Computed values

Compound	Symmetry	Functional	Unit-cell volume [Å³]	Number of formula units Z
Fe2Co3Ni3	Pmmm	PBEsol	84.76	1